First-principles data

We ran r2SCAN+SOC on CrHfO$_{6}$Ti (#102) and found that its orbital moments (spins along c, Cr) is -0.033 μB and its orbital moments (spins along a, Cr) is -0.035 μB. When the PdSn$_{3}$/Ge (110) interface is calculated with r2SCAN with HSE06 band edges (remark: this method failed its lab check), the electron barrier is 0.70 eV and the hole barrier is -0.05 eV.